Calculated properties

When cubic aluminum monophosphide is calculated with GFN1-xTB (tight binding), the volume of the unit cell is 172.0 Å³, the number of atoms in the cell is 8 and the volume per atom is 21.50 Å³. We ran DFT (r2SCAN) on MoSc3N4 (No. 217) and found that its unit-cell volume (64 atoms) is 696.3 Å³. We ran r2SCAN+rVV10 on Rb4PtBi2 (Immm) and found that its volume of the conventional unit cell (14 atoms) is 645.8 Å³. We ran DFT-PBEsol on ReAgKBr6 (No. 149) and found that its unit cell volume (9 atoms) is 293.4 Å³. When BeZrSi (P63/mmc) is calculated with DFT (LDA), the unit-cell volume is 83.48 Å³, the number of formula units Z is 2 and the volume per atom is 13.91 Å³. We ran MACE-MPA-0 (machine-learned potential) on CoNb4 (No. 72) and found that its volume of the conventional unit cell is 338.9 Å³ and its number of atoms in the cell is 20. We ran hybrid DFT (HSE06) on Ni2Y2O5 (No. 84) and found that its volume of the unit cell is 204.2 Å³ and its number of formula units Z is 2. When ZrHfN2 (No. 123) is calculated with DFT-PBEsol, the unit cell volume is 46.24 Å³, the number of atoms in the cell is 4 and the volume per atom is 11.56 Å³. We ran DFT-PBE on delafossite copper indium oxide and found that its volume of the conventional unit cell (hexagonal axes) is 171.3 Å³ and its number of formula units Z is 3. We ran hybrid DFT (HSE06) on Sn2BaO3 (No. 63) and found that its unit cell volume is 500.6 Å³, its number of atoms in the cell is 24 and its volume per atom is 20.86 Å³. When BaSrTi2O6 (BST 50/50) (No. 6) is calculated with DFT-PBE, the volume of the conventional unit cell (10 atoms) is 128.3 Å³ and the volume per atom is 12.83 Å³. We ran WC on Zn2Ca3BaN2Sb2 (No. 6) and found that its unit-cell volume is 231.2 Å³, its number of atoms in the cell is 10 and its volume per atom is 23.12 Å³.